Computed values

crystal & symmetry & functional & result \\
\hline
SbB4Br4 & P4/nnc & r²SCAN+rVV10 & volume of the conventional unit cell (Z = 4) 835.9 Å³; volume per atom 23.22 Å³ \\
AlMoO2(OH)2 & P2_1 & r²SCAN+U & volume of the conventional unit cell 132.5 Å³; number of formula units Z 2; volume per atom 8.280 Å³ \\